KZn2BO3Cl2 (R32), -0.75% biaxial strain in the (0001) plane
functional: HSE06
calculated minimum direct band gap: 5.934 eV
energy relative to the unstrained structure: 0.789 meV per atom
direction-averaged in-plane stress σ_ip (positive for tension): -0.801 GPa

β-SrCN2 (R-3m), +5.4% shear strain between [11-20] and [0001]
functional: SCAN
calculated minimum direct band gap: 4.386 eV